Simulation summary

formula  space group  system  theory  remark  result  measured
Mg3BeN2O  P4/mmm  -  r2SCAN  -  frequency of the lowest Γ-point optical mode (negative values denote imaginary frequencies) 187.3 1/cm; directionally averaged lattice thermal conductivity κ$_{L}$ at 300 K 19.19 W m-1 K-1; κ$_{L}$ perpendicular to c at 300 K 22.57 W m-1 K-1; c-axis lattice thermal conductivity at 300 K 12.44 W m-1 K-1; average lattice thermal conductivity of the isotopically pure crystal at 300 K 20.05 W m-1 K-1  -
Zr$_{5}$Mg$_{3}$  Pmm2  -  r2SCAN  -  real part ε$_{1}$ of the complex permittivity for 633 nm light -6.8; ε$_{2}$ at 633 nm 24  -
Sn$_{12}$Co$_{4}$La  Im-3  Mössbauer hyperfine parameters of 119Sn  r2SCAN  -  isomer shift (IS) at the Sn site relative to CaSnO$_{3}$ or SnO$_{2}$ 2.23 mm/s; tin quadrupole splitting Δ 1.79 mm/s; V$_{zz}$ at the Sn nucleus -20.6 ×10²¹ V/m²  -
Sc2CI2  P-3m1  -1.5% biaxial strain in the (0001) plane  HSE06+D3  -  theoretical electronic band gap 0.49 eV  -
Mo$_{3}$WTa$_{2}$  Amm2  -  r2SCAN  -  volume 16.3 Å³ per atom  -
FeCo  Cm  -  r2SCAN  -  nearest-neighbour Fe–Co distance 2.43 Å  -
PbMnP$_{2}$O$_{8}$  C2/m  -  HSE06  -  size of the largest magnetic moment inside any manganese atomic sphere 2.56 μ_B  -
YScO3  Pnma  -  HSE06  -  theoretical electronic band gap 6.33 eV  YScO3 (amorphous): band gap 6.0 eV (film)
TcLu$_{2}$Ba$_{3}$O$_{9}$  P-3m1  -  r2SCAN  -  magnetic polarization J 0.052 T; spin polarisation at the Fermi level 100 %  -
Zn$_{3}$CuCa  Cmcm  -  r2SCAN  -  closest Cu–Cu contact distance 2.47 Å; nearest-neighbour Cu–Zn distance 2.51 Å; closest Zn–Zn contact distance 2.52 Å; nearest-neighbour Ca–Zn distance 3.00 Å  -
Cu5Ge2  R-3m  -  r2SCAN  -  nearest-neighbour Cu–Ge distance 2.42 Å; closest Cu–Cu contact distance 2.51 Å  -
In$_{2}$SbAs  P-4m2  -  Boltzmann equation in r2SCAN+rVV10  without scattering by electrons  κ$_{ph}$ anisotropy ratio (max/min, 300 K, r2SCAN-BTE) 1.12; 300 K lattice thermal conductivity (LTC) in the lowest-κ direction from r2SCAN Boltzmann transport calculations 11.48 W m-1 K-1; direction-averaged lattice thermal conductivity κ$_{L}$ at 300 K from dispersion-corrected r2SCAN 12.4 W m-1 K-1  -
CrBaO$_{3}$  C222$_{1}$  -  r2SCAN+U  -  rigidity modulus 79.7 GPa; Young modulus 200 GPa; Poisson's ratio ν 0.25; mass per unit volume 6.18 g cm⁻³; hydrostatic bulk modulus 134 GPa; elastic anisotropy index Aᵁ 0.21  -
Au$_{3}$P$_{11}$  Cm  temperature: 300 K  r2SCAN  -  cubic anharmonic force as a percentage of the harmonic force at classical thermal displacements 17; % of heat-carrying phonon scattering from 4ph processes 17; percentage of κ$_{lat}$ carried by phonon coherences 19  -
hafnium selenite (Hf(SeO$_{3}$)$_{2}$)  P2$_{1}$/c  (011) face, outermost layer O, subsurface Se and O, from the bulk band edges  r2SCAN  -  VBM depth below vacuum 8.28 eV  -
Mg3PtAu2  P4/mmm  -  HSE03  -  DOS within ~0.2 eV of E$_{F}$ 0.268 states/eV per atom  -
Ba$_{3}$TeO$_{4}$Br$_{2}$  Amm2  -  r2SCAN+rVV10  -  m$_{h}$* (∥ b) 2.5 m0; effective mass of holes in the a direction 2.7 m0; c-axis hole effective mass 8.7 m0  -
Be$_{3}$Cs$_{4}$O$_{5}$  C2/c  -  r2SCAN  -  energy offset between the first and second valence bands 0.00 eV  -
AlAg$_{2}$Lu$_{3}$  P-3m1  -  r2SCAN  -  DOS within ~0.2 eV of E$_{F}$ 0.587 states/eV per atom; directionally averaged bare plasma frequency 4.190 eV; Drude ħω_p (ab-plane component) 4.399 eV; c-axis Drude plasma frequency 3.736 eV; ⟨ρλ⟩ (orientational average) 14.14 10⁻¹⁶ Ω m²; basal-plane ρλ 12.94 10⁻¹⁶ Ω m²  -
IrRu  P4/nmm  -  revTPSS  -  DOS within ~0.2 eV of E$_{F}$ 0.872 states/eV per atom; ⟨v$_{F}$⟩ 6.479 10⁵ m/s  -
cobalt trifluoride (CoF$_{3}$)  P4/mbm  -  HSE06  -  theoretical electronic band gap 4.18 eV  -
Ni$_{4}$MoP  Pnma  -  r2SCAN  -  volume 11.3 Å³ per atom  -
UIn$_{2}$TlI$_{6}$  R3  -  r2SCAN+U  -  E_above_hull 38 meV per atom; mass per unit volume 4.93 g cm⁻³  -
Dy$_{2}$OS$_{2}$  Pnma  (100) face  r2SCAN  4f levels left out  semilocal electron affinity χ = E$_{vac}$ − E$_{C}$ 2.90 eV; surface semilocal ionization energy 5.47 eV  -